Calculated properties

We ran HSE06+MBD-FI (on r²SCAN+rVV10's structures) on GeI3 (#148) (scheme: MBD-FI, parts: molecules) and found that its lattice energy in HSE06+MBD-FI is 86.5 kJ/mol.